DFT results

vacancy-ordered double perovskite Cs2SnBr6 [Fm-3m]
functional: r2SCAN
volume: 36.8 Å³/atom

LaCu₃S₃ [P-31m]
functional: r2SCAN
highest polar longitudinal frequency: 303 cm-1

Cu2MgSiTe4 [I-42m]
functional: r²SCAN+rVV10
band centre from the valence band top (filled shells, Te 5p): -3.21 eV

Ba₄P₃ [Pbam]
functional: r²SCAN+rVV10 and r²SCAN
electron Frohlich coupling: 1.87
electron polaron binding: 45 meV
electron polaron mass: 1.1 m_e
hole Frohlich coupling: 1.87
hole polaron binding: 45 meV
hole polaron mass: 1.2 m_e

Y₈SiSe₃S₄ [R-3m], tellurium substituting for selenium (TeSe), 1 in every 6 substituted
functional: PET-MAD-S 1.6 (machine-learned potential)
substitution energy: 1.25 eV

VO(SeO4) [C2/c]
functional: r2SCAN
Curie Weiss temperature: 6.3 K

K3NaV2Cl9 [C2/m]
functional: r²SCAN+U+rVV10
electron mass (at 19° from [101]): 4.7 m_e
electron mass (along b): 33 m_e

SrMg₅P₄ [P-3m1]
functional: SG4
hole mass (harmonic mean over directions): 0.297 m_e
shear modulus (Hill average): 35.56 GPa
Young's modulus (Hill average): 89.50 GPa
elastic constant C11: 112.4 GPa
elastic constant C12: 49.92 GPa